DFT results

Formula & Space group & Functional & Total magnetic moment per atom [μ_B/atom] \\
\hline
Mn₅In₂Al & #139 & vdW-DF-cx & 1.22 \\